Simulation summary

* CuIn₄Zr₅ in #123: r2SCAN states at the Fermi level per eV per atom of its element (Zr 4d) 0.90, states at the Fermi level per eV per atom of its element (Cu 3d) 0.13, states at the Fermi level per eV per atom of its element (In 5s) 0.022, states at the Fermi level per eV per atom of its element (In 5p) 0.14
* BiOBr(001) [P4/nmm]/PbTiO₃(100) [Pm3̄m] junction, coincidence cell 2: r2SCAN+rVV10 work of separation 0.315 J/m², shortest distance across 3.13 Å, interface dipole -0.124 eV
* Nb4FeBi2 in I4/mcm: r2SCAN nearest neighbours (Fe–Fe) 2.45 Å, nearest neighbours (Nb–Fe) 2.63 Å, nearest neighbours (Nb–Bi) 2.96 Å
* C10H13BiCl2O2 in P-1: r2SCAN+rVV10 elastic constant (C11) 18.4 GPa, elastic constant (C12) 11.6 GPa, elastic constant (C13) 9.0 GPa, elastic constant (C22) 15.5 GPa, elastic constant (C23) 9.3 GPa, elastic constant (C33) 25.6 GPa
* CuGaMnS₄ in #91: r2SCAN volume 17.3 Å³ per atom
* FeSn2 in I4/mcm, Na substituting for Fe, 1 in 8: HISS (remark: not the ground state) density of states within about 0.4 eV of the Fermi level 0.327 states/eV per atom, spin polarisation near the Fermi level -3.14 %, net spin moment of the cell 18.25 μB, largest spin moment on one atom 3.187 μB
* K2Cu2US4 in C2/m: r2SCAN electron mass (along b) 5.3 m_e
* SrLaO2(O2) in Cm, (11-1) surface: HSE06, as a correction to r2SCAN+rVV10 surface ionisation energy by HSE06 6.07 eV, surface electron affinity by HSE06 at the most stable face 4.44 eV